Computed values

DFT-r2SCAN predicts that orthorhombic Al5Zr3Sb2 (0 1 0) (space group Cmmm) has a work function φ of 4.26 eV.
r²SCAN predicts that 4H-SiC, doped with 10^17 cm⁻³ Mg, grown at 2200 °C with anion share 0.3 has an acceptor binding energy of 0.268 eV and a supersaturation in energy terms of 0.0791 eV.
PBE0 predicts that trigonal Zn2STe (space group P3m1) has a calculated band gap of 1.75 eV. When ZnS0.5Te0.5 (alloy) is measured, the band gap is 2.36 eV.
DFT-PBEsol predicts that corundum-type Ti2O3 (space group R-3c) (remark: doubtful) has a DOS near EF (about ±0.2 eV) of 0.412 states/eV per atom.
r²SCAN+rVV10 predicts that BaUO3 (space group Pnma) has a crystal density of 8.24 g cm⁻³, an energy relative to competing phases of -34 meV per atom and a cohesive energy of 6.80 eV atom⁻¹. Experimentally, BaUO3 (perovskite type) has a density of 8.324 g/cm³ (X-ray cell volume).
r²SCAN+rVV10 predicts that a two-dimensional (2D) nanosheet of rhombohedral GeBi2Te4 (space group R3m) (1-layer) has a cleaving energy of 0.32 J/m2.
DFT-PBEsol gives cubic Ti3BPb (space group Pm-3m) a Voigt-Reuss-Hill Poisson ratio ν_VRH of 0.242, a longitudinal wave speed cL in a polycrystal of 5.679 km/s, a S-wave velocity of the polycrystalline material of 3.312 km/s and a ΘD (elastic) of 434.6 K.
DFT-HSE06 predicts that Ge3Si (space group P3m1) has a calculated minimum direct energy gap of 0.745 eV.
DFT-PBEsol predicts that tetragonal NbTaHfC3 (space group I4mm) has an atomic volume of 11.3 Å³ per atom.
DFT-PBE gives hexagonal Ir3Cr (space group P6_3/mmc) a bulk modulus K of 314 GPa.
DFT-PBEsol predicts that trigonal AlGaIn2N4 (space group P3m1) (biaxially strained by -0.8% in the (0001) plane) has a harmonic mean of the directional hole effective masses of 0.257 m_0, an energy difference ΔE with respect to the unstrained lattice of 1.664 meV per atom and an average in-plane stress (tensile positive) of -2.539 GPa.
DFT-r2SCAN gives rhombohedral Au6Y (space group R-3) (spin-restricted) a ΔHf of -0.42 eV atom⁻¹.